At the r²SCAN level, BaPtO3 in P6_3mc, #186 shows a volume of the unit cell (10 atoms) of 156.5 Å³ and a volume per atom of 15.65 Å³.
At the Stillinger-Weber (force field) level, HgCdS2 in P3m1 shows a unit cell volume of 99.94 Å³, a number of formula units Z of 1 and a volume per atom of 24.98 Å³.
According to PET-OMat-S (machine-learned potential), Ti2Mn8AlGa in P-4m2, #115 has a cell volume of 148.4 Å³ and a number of formula units Z of 1.
At the r2SCAN+rVV10 level, CdSc3O in Pm-3m shows a unit cell volume (Z = 1) of 86.45 Å³.
According to MEAM (force field), CuPd3 in Pm-3m, #221 has a unit-cell volume of 55.19 Å³ and a number of formula units Z of 1.
According to r²SCAN, ZrNiPb in F-43m, #216 has a unit cell volume of 237.8 Å³ and a number of atoms in the cell of 12.
At the r²SCAN level, ScIrB4 in Cmmm, #65 shows a volume of the unit cell (24 atoms) of 229.4 Å³.
At the GGA-PBEsol level, ZnV2Se4 in C2/m, #12 shows a cell volume (14 atoms) of 248.8 Å³.
At the HISS level, Mg2ZrIn in P4/mmm, #123 shows a cell volume (Z = 1) of 89.43 Å³.
According to r²SCAN, ThPSe in P4/nmm, #129 has a cell volume V of 140.8 Å³ and a number of atoms in the cell of 6.
At the GGA-PBEsol level, wurtzite-derived Zn2PN3 shows a unit cell volume (Z = 4) of 249.8 Å³.
At the SevenNet-0 (machine-learned potential) level, CdZn5S3Se3 in Cm, #8 shows a cell volume V of 548.7 Å³, a number of formula units Z of 2 and a volume per atom of 22.86 Å³.
According to PET-OMat-S (machine-learned potential), Pd3Au3Ag3In4Sn2 in R3, #146 has a unit cell volume (hexagonal axes, Z = 3) of 939.6 Å³ and a volume per atom of 20.88 Å³.
At the GGA-PBE level, Al3In3P5As in P1, #1 shows a cell volume V of 286.4 Å³ and a number of formula units Z of 1.
According to GGA-PBEsol, HfTiC2 in R-3m has a volume of the unit cell (hexagonal axes) of 133.0 Å³, a number of formula units Z of 3 and a volume per atom of 11.08 Å³.
At the r2SCANh level, AlSb in F-43m, #216 shows a unit-cell volume of 234.4 Å³ and a number of formula units Z of 4.